Q: What does r2SCAN+rVV10 shifted to the HSE06 gap give for Ba2HfSeS3 in Immm?
A: The calculated E_onset − Eg is 0.19 eV, the absorption threshold for vertical transitions at α = 10 μm⁻¹ is 2.82 eV, the absorption coefficient at 589 nm from direct transitions is 1.8 per μm and the ideal solar conversion efficiency of a 0.5 micron thick PV cell without phonon-assisted absorption is 22.9 %.

Q: What does r2SCAN+rVV10 with HSE06 band edges give for α-In2Se3 monolayer (tetrahedral In down) supported on Pt(110) (remark: the sheet didn't stay whole; this method failed a lab check: a barrier's change between two contacts, against spectra)?
A: The Ec − EF at the interface is 0.114 eV and the EF − Ev at the interface is 1.42 eV.

Task: estimate the r2SCAN+rVV10 result for a self-trapped hole in Ca8AsP3I4 in R-3m.
Answer: self-trapping energy EST 0.13 eV, height of the level above the top of the valence band 0.40 eV and energy cost of the lattice distortion 0.27 eV

Task: estimate the HSE06 result for KMnGa2(PO4)3·2H2O in C2/c, No. 15.
Answer: calculated band gap 4.82 eV

Q: What does SCAN give for Sc3CuPd in P2/m, No. 10?
A: The calculated band gap is 0.00 eV.

Q: What does r²SCAN give for KOH in Cmc2_1, No. 36?
A: The splitting of the top two valence bands is 0.17 eV.

Q: What does PET-OMat, harmonic, on a structure that the potential relaxed and DFT didn't give for V2OS3 in Pm, No. 6?
A: The lowest Γ-point optical phonon frequency from a machine-learned potential (negative if imaginary) is 7 cm-1, the ω_max(Γ) (MLIP, no LO-TO splitting) is 766 cm-1, the lowest cell-doubling zone-boundary phonon frequency (MLIP, imaginary modes shown as negative) is 3 cm-1, the wavenumber of the largest imaginary mode from a machine-learned force field (written as negative, 0 if absent) is 0 cm-1, the highest phonon frequency from a machine-learned interatomic potential is 808 cm-1 and the mean phonon frequency ⟨ω⟩ (MLIP) is 282 cm-1.

Task: estimate the r²SCAN result for La2Fe9Al in Cmmm.
Answer: EFG Vzz (La) -7.20 ×10²¹ V/m², (Vxx − Vyy)/Vzz at the La site 0.96, La quadrupolar coupling constant CQ (absolute value) 35.9 MHz, frequency of the uppermost La NQR line 6.92 MHz, EFG Vzz (Al) 2.51 ×10²¹ V/m² and (Vxx − Vyy)/Vzz at the Al site 0.75

Task: estimate the r2SCAN+rVV10 result for C4H5LiO6 in P2_1, No. 4.
Answer: modulus of rigidity (G) 12.7 GPa, Young's modulus 33.1 GPa, Poisson's ratio 0.30, crystallographic density Dx 1.78 g/cm3, bulk modulus 26.1 GPa and universal anisotropy index A^U 2.9

Task: estimate the r2SCAN with HSE06 band edges result for interstitial Sr (Sr_i) in Sr2GeO4 in Fddd, No. 70 (remark: further charges may be stable).
Answer: unpaired electron count at charge +2 0.00 and unpaired electron count at charge +1 1

Q: What does DD-RSH-CAM give for vanadium substituting for Mg in Mg2NF in I4_1/amd, No. 141?
A: The charge-state transition level (+3/+2) under the CBM is 4.75 eV, the charge-state transition level (+2/+1) referenced to the VBM is 2.11 eV, the charge-state transition level (+2/+1) under the CBM is 2.77 eV, the charge-state transition level (+1/0) referenced to the VBM is 3.13 eV and the charge-state transition level (+1/0) under the CBM is 1.76 eV.

Q: What does r²SCAN give for Ba4PdO in Cmcm, No. 63?
A: The mean atoms-in-molecules (AIM) charge on Ba is 0.78 e, the mean atoms-in-molecules (AIM) charge on Pd is -1.63 e and the mean atoms-in-molecules (AIM) charge on O is -1.49 e.

Task: estimate the r²SCAN result for Ni4RhPt4 in I4/mmm, No. 139.
Answer: real permittivity ε′ at 633 nm -17 and imaginary part of the dielectric function at 633 nm 29

Q: What does r²SCAN give for Ca3Pt2Ge4 in C2/m, No. 12?
A: The CIE 1976 lightness is 74, the color coordinate a* is 5, the CIE 1976 b* coordinate is 2 and the CIELAB chroma C* is 6.

Q: What does r2SCAN with HSE06 band edges give for Hf on Ba's site in Ba3HfF10 in Cmcm (site 4c at 0 0.11 0.25, in the growth that favours it most)?
A: The defect formation energy ΔHD,q (q = +2, EF = EV) is -11.71 eV, the defect formation energy ΔHD,q (q = +1, EF = EV) is -4.05 eV, the defect formation energy ΔHD,q (q = 0, EF = EV) is 2.88 eV, the defect formation energy ΔHD,q (q = -1, EF = EV) is 10.99 eV and the defect formation energy ΔHD,q (q = -2, EF = EV) is 19.60 eV.

Task: estimate the r²SCAN result for YTi2Ga4 in I4/mmm, No. 139.
Answer: logarithmic derivative of the magnetic moment with respect to volume 1.22 and bulk modulus 101 GPa

Task: estimate the r2SCAN+rVV10 result for C13H17ClN2O3S in P-1, No. 2.
Answer: mean atoms-in-molecules (AIM) charge on C 0.36 e, mean atoms-in-molecules (AIM) charge on H 0.11 e, mean atoms-in-molecules (AIM) charge on O -1.18 e, mean atoms-in-molecules (AIM) charge on N -1.33 e, mean atoms-in-molecules (AIM) charge on S -0.04 e and mean atoms-in-molecules (AIM) charge on Cl -0.34 e

Q: What does r²SCAN give for LaRh2In2 in P4/nmm, No. 129?
A: The spectral extent of optical hyperbolicity is 0.00 eV and the ⟨ε2^inter⟩ (800–2500 nm) is 40.

Task: estimate the r²SCAN result for Mo7B2 in P2_1/m, No. 11.
Answer: net spin moment 0.00 μB per atom

Task: estimate the r2SCAN+U ΔSCF, scaled to measurement result for BaGa2SiSe6 in P1.
Answer: estimated lowest 4f→5d absorption energy of Ce³⁺ 3.03 eV

Task: estimate the r²SCAN result for Zr5Ru4Ga in P4/mmm, No. 123.
Answer: plasma frequency 2.80 eV, RMS Fermi velocity 3.34 ×10⁵ m/s, product of resistivity and mean free path 23.0 ×10⁻¹⁶ Ω m², minimum plasma frequency 2.44 eV, largest intraband plasma frequency 2.96 eV and resistivity × MFP along the best axis 22.1 ×10⁻¹⁶ Ω m²

Q: What does r2SCAN + spin-orbit coupling give for positive charge carriers (holes) in BaNbO2N in P4mm, No. 99?
A: The Seebeck coefficient S at T = 300 K and doping concentration 1e+18 cm⁻³ is 720 μV/K, the Seebeck coefficient S at T = 300 K and doping concentration 1e+19 cm⁻³ is 522 μV/K, the Seebeck coefficient S at T = 300 K and doping concentration 1e+20 cm⁻³ is 326 μV/K and the Seebeck coefficient S at T = 300 K and doping concentration 1e+21 cm⁻³ is 152 μV/K.

Q: What does r2SCAN+rVV10 give for CuCd2GaSe4 in I-42m, No. 121?
A: The hole effective mass mh* in the (001) plane is 1.2 m_0 and the hole mass parallel to the c-axis is 0.96 m_0.

Q: What does PBEsol give for PdPtNi2GeSi in P4mm, No. 99 (-1.6% axial strain in the [110] direction)?
A: The cell volume per atom is 12.8 Å³/atom.

Q: What does r²SCAN give for Fe2Ni3Pt3 in Pmmm, No. 47?
A: The mean Fe Bader volume is 9.8 Å³, the mean Ni Bader volume is 10.7 Å³ and the mean Pt Bader volume is 17.2 Å³.

Q: What does r²SCAN give for La4Pd3Cu in Pmm2, No. 25?
A: The stiffness matrix element C44 is 23.3 GPa, the stiffness matrix element C55 is 10.5 GPa and the stiffness matrix element C66 is 17.3 GPa.

Task: estimate the r2SCAN+rVV10 result for K3Sc3NpS8 in R-3m, No. 166.
Answer: E_hull 23 meV atom⁻¹, E_coh 4.99 eV atom⁻¹, crystallographic density Dx 3.35 g/cm3 and formation energy with SOC -2.009 eV atom⁻¹

Q: What does r²SCAN give for Ba2SrSn2O7 in I4/mmm, No. 139 (under 15 GPa)?
A: The conduction-band effective mass is 0.40 m_0.

Task: estimate the r2SCAN+U result for SrCaCu2O4 in I4/mmm.
Answer: EFG Vzz (O) 12.0 ×10²¹ V/m², (Vxx − Vyy)/Vzz at the O site 0.52, O quadrupolar coupling constant CQ (absolute value) 7.43 MHz and frequency of the uppermost O NQR line 2.13 MHz

Q: What does r²SCAN give for TiW2Ge6(010) surface in C222, No. 21?
A: The surface energy per unit area is 1.30 J m⁻².

Q: What does r²SCAN give for CrCoRu2 in P4/mmm, No. 123?
A: The mean Cr Bader volume is 9.7 Å³, the mean Co Bader volume is 11.1 Å³ and the mean Ru Bader volume is 15.2 Å³.

Q: What does r2SCAN+rVV10 give for RbSn2Cl5 in I4/mcm, No. 140?
A: The shortest Sn–Cl bond length is 2.59 Å and the shortest Rb–Cl bond length is 3.40 Å.